Computed values

LuBiC3N6 (R3), +1% equibiaxial strain in (0001) by HSE -> m_e* 1.21 m_e
Mn2FeO3 (I-4m2) by r2SCAN+U -> G 25 GPa, Young's modulus 70 GPa
Ba2ZnBi2 (Ibam), n-type conduction by HSE06 with spin–orbit coupling -> peak relaxation-time-normalized power factor at 300 K 4.0 ×10¹⁰ W/(m K² s), peak relaxation-time-normalized power factor at 600 K 14 ×10¹⁰ W/(m K² s), peak relaxation-time-normalized power factor at 900 K 28 ×10¹⁰ W/(m K² s)
TaPd3Zn2 (P4/mmm) by r²SCAN -> N(E_F) with SOC 0.38 per eV per atom
Ba2Zn2BiSbF2 (P4mm) by HSE -> frequency of the lowest Γ-point optical mode (negative values denote imaginary frequencies) 31.34 cm⁻¹
PdSc16W15N48 (P1) by r²SCAN -> crystal density 7.61 g/cc, cohesive energy (E_coh) 6.25 eV per atom
BaZnSnS4 (Fdd2), N on the S site (N_{S}), at (0.03, 0.38, 0.63) on the 16b Wyckoff position by r2SCAN+rVV10 with HSE06 band edges -> zero-phonon line (ZPL) for electron capture at q = 0 2.26 eV, relaxation energy for electron capture in charge state 0 0.64 eV, avg. phonon energy (e⁻ capture at q = 0) 27 meV, Huang–Rhys factor (lower bound) for electron capture in the 0 charge state 23.6, emission peak energy for radiative electron capture in charge state 0 1.63 eV
LaPdSb (P63mc) by r2SCAN+rVV10 -> plasma frequency 0.90 eV, rms electron group velocity at E_F 2.53 ×10⁵ m/s, electrical resistivity times electron MFP 214 ×10⁻¹⁶ Ω m², lowest plasma frequency ω_p 0.50 eV, plasma frequency along the direction where it is highest 1.04 eV, ρλ product along the best axis 164 ×10⁻¹⁶ Ω m²